First-principles data

F-43m BN(100) on I-42m Cu2CdGeSe4(001); r²SCAN+rVV10; work of separation per unit area 0.613 J/m²; minimum distance across the interface d_min 1.95 angstrom; dipole potential step across the interface 0.0778 eV
CaS(100) covered by PdSe2(001); r²SCAN+rVV10; work of separation per unit area 0.471 J/m²; minimum distance across the interface d_min 3.13 angstrom; dipole potential step across the interface 0.134 eV
GaSe(0001) (P63/mmc) covered by MnAs(10-11); r²SCAN+rVV10 (remark: this method failed a lab check: work of separation); work of separation per unit area 0.319 J/m²
MgSiAs2(100) covered by CsO(011); r²SCAN+rVV10; work of separation per unit area 0.54 J/m²; minimum distance across the interface d_min 1.94 angstrom; dipole potential step across the interface -2.83 eV
KBiS2(10-14) covered by Au(110); r²SCAN+rVV10 (remark: this method failed a lab check: work of separation); work of separation per unit area 1.06 J/m²
InGaP2(100) [zincblende (110)] covered by Nb2O5(001); r²SCAN+rVV10; work of separation per unit area 0.559 J/m²; minimum distance across the interface d_min 1.62 angstrom; dipole potential step across the interface 0.118 eV
PtCoO2(0001) covered by Er(0001), coincidence cell 3; r²SCAN+rVV10; work of separation per unit area 6.40 J/m²; minimum distance across the interface d_min 2.45 angstrom; contact potential -2.04 eV
NiAs(10-10) covered by MoP(10-11); r²SCAN+rVV10; work of separation per unit area 2.05 J/m²; minimum distance across the interface d_min 2.22 angstrom; contact potential -0.38 eV
TiB2(0001) covered by YIr2(111); r²SCAN+rVV10; work of separation per unit area 5.73 J/m²; minimum distance across the interface d_min 2.29 angstrom; contact potential -2.71 eV
BaNb4O6(001) covered by CoPt(001); r²SCAN+rVV10; work of separation per unit area 1.99 J/m²; minimum distance across the interface d_min 2.11 angstrom; contact potential 1.39 eV
Ge2As2Te5(0001) covered by TiAl3(101); r²SCAN+rVV10 (remark: this method failed a lab check: work of separation); work of separation per unit area 1.35 J/m²
Fe2O3(0001) covered by MgTiO3(0001); r²SCAN+rVV10; work of separation per unit area 2.95 J/m²; minimum distance across the interface d_min 2.09 angstrom; dipole potential step across the interface -0.82 eV
GeSe(100) covered by Ca3SnO(100); r²SCAN+rVV10; work of separation per unit area 0.71 J/m²; minimum distance across the interface d_min 2.86 angstrom; dipole potential step across the interface -1.86 eV
AgCuS(010) covered by AlP(110); r²SCAN+rVV10; work of separation per unit area 1.13 J/m²; minimum distance across the interface d_min 2.21 angstrom; dipole potential step across the interface -0.507 eV
NaF(100) covered by WSe2(0001); r²SCAN+rVV10; work of separation per unit area 0.254 J/m²; minimum distance across the interface d_min 3.21 angstrom; dipole potential step across the interface 0.162 eV
AlInAs2(100) [zincblende (110)] covered by tetragonal GeO2(110); r²SCAN+rVV10; work of separation per unit area 0.946 J/m²; minimum distance across the interface d_min 1.83 angstrom; dipole potential step across the interface 1.14 eV